1. triclinic MgMoO4·H2O (P-1, no. 2): DFT-r2SCAN rms atomic displacement of magnesium per Cartesian direction at 298 K 0.088 Å, rms atomic displacement of molybdenum per Cartesian direction at 298 K 0.080 Å, rms atomic displacement of oxygen per Cartesian direction at 298 K 0.117 Å, rms atomic displacement of hydrogen per Cartesian direction at 298 K 0.201 Å
2. tetragonal manganese boride Mn5B3 (I4/mcm, no. 140): DFT-r2SCAN rms atomic displacement of manganese per Cartesian direction at 298 K 0.054 Å, rms atomic displacement of boron per Cartesian direction at 298 K 0.067 Å